Computed values

| crystal | method | remark | n-type Schottky barrier height [eV] | p-type Schottky barrier height [eV] |
|---|---|---|---|---|
| RhAs on InAs(001) | r2SCAN with HSE06 band edges | this method failed its lab check | -0.23 | 0.48 |